Computed values

formula & space group & theory & result \\
\hline
TiTaNbCo9 & P4mm & PBEsol & unit-cell volume 135.9 Å³; number of formula units Z 1 \\
YNbO4 & P2/c & revPBE & unit-cell volume (12 atoms) 152.8 Å³ \\
NiAgSn & I4/mmm & PBEsol & unit-cell volume (Z = 4) 204.3 Å³ \\
La3As2Se & C2/m & r2SCAN & unit-cell volume 351.9 Å³; number of formula units Z 2; volume per atom 29.32 Å³ \\
CsMgAgTe2 & I-4m2 & r2SCAN & unit-cell volume (Z = 2) 339.6 Å³ \\
Ni3AuCu2 & P6/mmm & PET-OMat-S (machine-learned potential) & unit-cell volume (6 atoms) 85.60 Å³ \\
Nb3Rh & Pm-3n & r2SCAN+rVV10 & unit-cell volume 135.4 Å³; number of atoms in the cell 8 \\
HfIrSb & P-42m & optPBE-vdW & unit-cell volume (12 atoms) 263.8 Å³ \\
In2GaAlS6 & P-6m2 & PBEsol & unit-cell volume 206.4 Å³; number of atoms in the cell 10; volume per atom 20.64 Å³ \\
Pd3Ni5 & Pm & MEAM (force field) & unit-cell volume 101.2 Å³; number of atoms in the cell 8 \\
Li2PdH6 & Fm-3m & r2SCAN & unit-cell volume 297.4 Å³; number of atoms in the cell 36 \\
CdScSbS & R3m & r2SCAN & unit-cell volume (hexagonal axes) 362.2 Å³; number of formula units Z 3; volume per atom 30.19 Å³ \\